| crystal | space group | functional | result |
|---|---|---|---|
| SnAu4Ca2Ge3 | P-4m2 | r2SCAN meta-GGA | per-atom electron population of the occupied Ge(4s) states 1.7; Ge 4s-band center vs. E_F (occupied states) -8.64 eV; per-atom electron population of the occupied Ge(4p) states 3.3; Ge 4p-band center vs. E_F (occupied states) -3.35 eV |
| Al3NiV12 | Pmmm | r2SCAN meta-GGA | per-atom electron population of the occupied V(3d) states 4.0; V 3d-band center vs. E_F (occupied states) -1.52 eV; per-atom electron population of the occupied Ni(3d) states 8.7; Ni 3d-band center vs. E_F (occupied states) -2.76 eV; per-atom electron population of the occupied Al(3p) states 2.6; Al 3p-band center vs. E_F (occupied states) -2.69 eV |
| Pd4MgCa2Ge3 | P-4m2 | r2SCAN meta-GGA | per-atom electron population of the occupied Pd(4d) states 9.4; Pd 4d-band center vs. E_F (occupied states) -3.57 eV; per-atom electron population of the occupied Ge(4s) states 1.6; Ge 4s-band center vs. E_F (occupied states) -8.88 eV; per-atom electron population of the occupied Ge(4p) states 3.3; Ge 4p-band center vs. E_F (occupied states) -3.12 eV |
| C10H8FNO4 | P-1 | r²SCAN+rVV10 | per-atom electron population of the occupied N(2p) states 1.9; VBM-referenced center of mass of the occupied N 2p partial DOS -8.25 eV; per-atom electron population of the occupied F(2p) states 5.1; VBM-referenced center of mass of the occupied F 2p partial DOS -6.69 eV |
| Zn4Sr3 | Cmcm | r2SCAN meta-GGA | per-atom electron population of the occupied Zn(3d) states 10; Zn 3d-band center vs. E_F (occupied states) -7.29 eV |
| stannite SnZnAg2Te4 | - | r²SCAN+rVV10 | per-atom electron population of the occupied Ag(4d) states 9.9; Ag 4d-band center vs. E_F (occupied states) -4.14 eV; per-atom electron population of the occupied Zn(3d) states 10; Zn 3d-band center vs. E_F (occupied states) -7.39 eV; per-atom electron population of the occupied Sn(5s) states 1.4; Sn 5s-band center vs. E_F (occupied states) -8.40 eV |
| In5Ag4Ca2 | Immm | r2SCAN meta-GGA | per-atom electron population of the occupied Ag(4d) states 9.8; Ag 4d-band center vs. E_F (occupied states) -5.21 eV; per-atom electron population of the occupied In(5s) states 1.3; In 5s-band center vs. E_F (occupied states) -5.64 eV; per-atom electron population of the occupied In(5p) states 2.5; In 5p-band center vs. E_F (occupied states) -2.81 eV |
| IrRbCsF6 | P312 | r2SCAN meta-GGA | per-atom electron population of the occupied Cs(5p) states 6.0; VBM-referenced center of mass of the occupied Cs 5p partial DOS -7.25 eV; per-atom electron population of the occupied Rb(4p) states 6.0; VBM-referenced center of mass of the occupied Rb 4p partial DOS -9.66 eV; per-atom electron population of the occupied Ir(5d) states 6.4; VBM-referenced center of mass of the occupied Ir 5d partial DOS -3.22 eV |
| Fe5Ga3Si2 | Cmcm | r2SCAN meta-GGA | per-atom electron population of the occupied Fe(3d) states 6.8; Fe 3d-band center vs. E_F (occupied states) -2.77 eV; per-atom electron population of the occupied Ga(4s) states 1.1; Ga 4s-band center vs. E_F (occupied states) -7.02 eV; per-atom electron population of the occupied Ga(4p) states 2.3; Ga 4p-band center vs. E_F (occupied states) -4.09 eV |
| Pt6Cu5Sn | Immm | r2SCAN meta-GGA | per-atom electron population of the occupied Sn(5p) states 2.7; Sn 5p-band center vs. E_F (occupied states) -5.02 eV |
| CoRh4Ge2 | R-3m | r2SCAN meta-GGA | per-atom electron population of the occupied Co(3d) states 7.6; Co 3d-band center vs. E_F (occupied states) -2.11 eV; per-atom electron population of the occupied Rh(4d) states 8.4; Rh 4d-band center vs. E_F (occupied states) -2.61 eV; per-atom electron population of the occupied Ge(4s) states 1.4; Ge 4s-band center vs. E_F (occupied states) -9.57 eV |
| AlTiB4 | Immm | r2SCAN meta-GGA | per-atom electron population of the occupied Ti(3d) states 2.9; Ti 3d-band center vs. E_F (occupied states) -2.98 eV; per-atom electron population of the occupied Al(3p) states 1.4; Al 3p-band center vs. E_F (occupied states) -8.06 eV; per-atom electron population of the occupied B(2p) states 2.7; B 2p-band center vs. E_F (occupied states) -5.42 eV |
| DyNiB4 | I4/mmm | r2SCAN meta-GGA | per-atom electron population of the occupied Dy(5d) states 2.0; Dy 5d-band center vs. E_F (occupied states) -4.11 eV; per-atom electron population of the occupied Ni(3d) states 8.7; Ni 3d-band center vs. E_F (occupied states) -2.79 eV; per-atom electron population of the occupied B(2p) states 2.5; B 2p-band center vs. E_F (occupied states) -4.97 eV |
| Pd2MnV | P4/mmm | r2SCAN meta-GGA | per-atom electron population of the occupied V(3d) states 3.8; V 3d-band center vs. E_F (occupied states) -1.74 eV; per-atom electron population of the occupied Mn(3d) states 5.5; Mn 3d-band center vs. E_F (occupied states) -2.89 eV; per-atom electron population of the occupied Pd(4d) states 9.3; Pd 4d-band center vs. E_F (occupied states) -3.51 eV |
| Al2Ga3Ag6 | R-3m | r2SCAN meta-GGA | per-atom electron population of the occupied Ag(4d) states 9.8; Ag 4d-band center vs. E_F (occupied states) -5.37 eV; per-atom electron population of the occupied Ga(4s) states 1.3; Ga 4s-band center vs. E_F (occupied states) -6.01 eV; per-atom electron population of the occupied Ga(4p) states 2.2; Ga 4p-band center vs. E_F (occupied states) -3.99 eV |
| CuCrTe4 | C2/m | r²SCAN+rVV10 | per-atom electron population of the occupied Te(5p) states 4.3; Te 5p-band center vs. E_F (occupied states) -3.14 eV |
| Al2PtIrFe2Ti2 | P-4m2 | r2SCAN meta-GGA | per-atom electron population of the occupied Pt(5d) states 8.9; Pt 5d-band center vs. E_F (occupied states) -4.71 eV; per-atom electron population of the occupied Al(3p) states 2.5; Al 3p-band center vs. E_F (occupied states) -3.81 eV |
| Rh2Mg11 | I-43m | r2SCAN meta-GGA | per-atom electron population of the occupied Rh(4d) states 9.0; Rh 4d-band center vs. E_F (occupied states) -1.96 eV |
| Ag2Co3(P2O7)2 | P-1 | r²SCAN+U | per-atom electron population of the occupied Ag(4d) states 9.9; VBM-referenced center of mass of the occupied Ag 4d partial DOS -1.39 eV; per-atom electron population of the occupied Co(3d) states 7.2; VBM-referenced center of mass of the occupied Co 3d partial DOS -2.57 eV; per-atom electron population of the occupied P(3p) states 1.1; VBM-referenced center of mass of the occupied P 3p partial DOS -6.26 eV |
| PbZnTi2O6 | C2/c | r2SCAN meta-GGA | per-atom electron population of the occupied Ti(3d) states 2.0; VBM-referenced center of mass of the occupied Ti 3d partial DOS -3.36 eV; per-atom electron population of the occupied O(2p) states 5.0; VBM-referenced center of mass of the occupied O 2p partial DOS -2.73 eV |
| Mn2Al5Ge5 | Cmcm | r2SCAN meta-GGA | per-atom electron population of the occupied Ge(4p) states 3.0; Ge 4p-band center vs. E_F (occupied states) -3.68 eV |
| AlIrSc4 | F-43m | r2SCAN meta-GGA | per-atom electron population of the occupied Sc(3d) states 1.8; Sc 3d-band center vs. E_F (occupied states) -1.60 eV; per-atom electron population of the occupied Ir(5d) states 8.2; Ir 5d-band center vs. E_F (occupied states) -3.03 eV; per-atom electron population of the occupied Al(3p) states 2.7; Al 3p-band center vs. E_F (occupied states) -2.32 eV |
| Rb6Si10O23 | P-62m | r2SCAN meta-GGA | per-atom electron population of the occupied Rb(4p) states 6.0; VBM-referenced center of mass of the occupied Rb 4p partial DOS -9.10 eV; per-atom electron population of the occupied Si(3p) states 0.9; VBM-referenced center of mass of the occupied Si 3p partial DOS -5.11 eV; per-atom electron population of the occupied O(2p) states 5.2; VBM-referenced center of mass of the occupied O 2p partial DOS -3.10 eV |
| Sn7In5 | Pmm2 | r2SCAN meta-GGA | per-atom electron population of the occupied In(5s) states 1.4; In 5s-band center vs. E_F (occupied states) -4.43 eV; per-atom electron population of the occupied In(5p) states 1.7; In 5p-band center vs. E_F (occupied states) -3.89 eV; per-atom electron population of the occupied Sn(5s) states 1.6; Sn 5s-band center vs. E_F (occupied states) -6.48 eV |